Q: What does HSE06 give for RuGa2 [Fddd]?
A: The unit cell volume is 334.6 Å³ and the number of formula units Z is 8.

Task: estimate the r²SCAN+rVV10 result for lead zirconium sulfide (Pb$_2$ZrS$_4$) [Pbam].
Answer: unit cell volume (14 atoms) 345.7 Å³ and volume per atom 24.69 Å³

Q: What does LDA give for Ni$_4$Mg$_3$In$_5$ intermetallic [P$\bar{4}$3m]?
A: The unit-cell volume is 218.1 Å³ and the number of formula units Z is 1.

Task: estimate the r²SCAN+rVV10 result for EuMgPBr [R$\bar{3}$m].
Answer: volume of the conventional unit cell (hexagonal axes) 641.0 Å³ and number of atoms in the cell 24

Task: estimate the r²SCAN result for Mg2Pd2Ga [Immm].
Answer: unit-cell volume 172.8 Å³ and number of atoms in the cell 10

Q: What does r²SCAN give for V$_2$Fe$_3$Ni$_4$ intermetallic [C2/m]?
A: The cell volume V (Z = 2) is 206.6 Å³ and the volume per atom is 11.48 Å³.

Task: estimate the PBE+U result for sodium aluminum manganese oxide (NaAlMnO$_4$) [P6$_2$22].
Answer: cell volume 327.4 Å³, number of atoms in the cell 21 and volume per atom 15.59 Å³

Q: What does PBE give for ordered GaSb$_{0.75}$P$_{0.25}$ [P$\bar{4}$3m]?
A: The conventional cell volume (8 atoms) is 218.8 Å³.

Q: What does rev-vdW-DF2 give for TiSeS [P2$_1$/m]?
A: The conventional cell volume is 121.7 Å³ and the number of formula units Z is 2.

Task: estimate the PBE+U result for SrFeBO4 [Ccc2].
Answer: unit cell volume (56 atoms) 872.5 Å³

Q: What does LDA give for potassium magnesium arsenide (KMgAs) [P4/nmm]?
A: The conventional cell volume (6 atoms) is 151.4 Å³.

Task: estimate the MACE-MPA-0 (machine-learned potential) result for 1T-PdTe$_2$.
Answer: unit-cell volume (Z = 1) 76.23 Å³

Q: What does r²SCAN give for KGeON [Pca2$_1$]?
A: The conventional cell volume (16 atoms) is 242.6 Å³.

Q: What does PET-OMAD-S (machine-learned potential) give for Pt$_6$GeSi$_2$ [P$\bar{6}$2m]?
A: The cell volume is 131.8 Å³ and the number of atoms in the cell is 9.

Task: estimate the rVV10 result for Sn2GeSSe5 [P3m1].
Answer: unit cell volume (Z = 1) 226.9 Å³

Q: What does rSCAN give for BAlN$_2$ [Cm]?
A: The unit cell volume is 129.0 Å³, the number of atoms in the cell is 16 and the volume per atom is 8.065 Å³.

Task: estimate the rev-vdW-DF2 result for Pt$_3$Mg intermetallic [Cmmm].
Answer: unit cell volume 122.9 Å³ and number of atoms in the cell 8

Task: estimate the PBE result for lithium telluride (Li$_3$Te) [Fm$\bar{3}$m].
Answer: cell volume V (Z = 4) 320.0 Å³

Task: estimate the GFN1-xTB (tight binding) result for Ga$_6$AsP$_5$ [C222].
Answer: unit cell volume (24 atoms) 545.3 Å³

Q: What does MS1 give for RbKNaRhH$_6$ [P3m1]?
A: The cell volume is 174.8 Å³ and the number of formula units Z is 1.

Task: estimate the r²SCAN+SOC result for Zr$_2$Sn intermetallic [I4/mcm].
Answer: unit cell volume 274.8 Å³ and number of atoms in the cell 12

Q: What does HSE06 give for Be$_3$CdSe$_2$Te$_2$ [R3m]?
A: The volume of the unit cell (hexagonal axes) is 540.0 Å³ and the number of formula units Z is 3.

Q: What does MACE-MPA-0+D3(BJ) (machine-learned potential) give for Cu$_4$Sb$_4$SeS$_3$Te$_4$ [Pm]?
A: The conventional cell volume is 384.9 Å³, the number of formula units Z is 1 and the volume per atom is 24.06 Å³.

Task: estimate the r²SCAN result for dolomite-type MgSn(BO$_3$)$_2$.
Answer: volume of the conventional unit cell (hexagonal axes) 287.4 Å³, number of formula units Z 3 and volume per atom 9.580 Å³

Task: estimate the HSEsol result for Li2BaSiSe4 [I-42m].
Answer: unit cell volume (Z = 2) 390.1 Å³

Task: estimate the SevenNet-0 (machine-learned potential) result for silver aluminum telluride (AgAlTe$_2$) [P3m1].
Answer: volume of the conventional unit cell (4 atoms) 128.4 Å³

Q: What does r²SCAN give for cobalt tin germanide (Co$_3$Sn$_5$Ge) [C2/m]?
A: The cell volume V is 742.3 Å³ and the number of atoms in the cell is 36.

Q: What does MACE-MPA-0 (machine-learned potential) give for WTiO4 [Cmmm] (remark: doubtful: it relaxed to a cell whose proportions differ from the given one's by over 8%)?
A: The volume of the conventional unit cell is 138.7 Å³, the number of atoms in the cell is 12 and the volume per atom is 11.56 Å³.

Q: What does r²SCAN+U give for maricite-type NaFePO$_4$?
A: The unit cell volume is 310.8 Å³, the number of atoms in the cell is 28 and the volume per atom is 11.10 Å³.

Q: What does r²SCAN+rVV10 give for RbK3Pt2C4 [P-3m1]?
A: The unit cell volume is 477.6 Å³ and the number of formula units Z is 2.

Task: estimate the r²SCAN result for L10 FePd.
Answer: volume of the unit cell 27.38 Å³ and number of atoms in the cell 2

Q: What does RPBE give for manganese nickel nitride (Mn$_3$NiN) [Pm$\bar{3}$m] (remark: doubtful)?
A: The volume of the unit cell (5 atoms) is 58.79 Å³.